- V₂AlC (0001)/BaSe (100): r2SCAN+rVV10 shortest nearest-neighbor distance across the interface 2.53 Å, interface dipole Δ 2.74 eV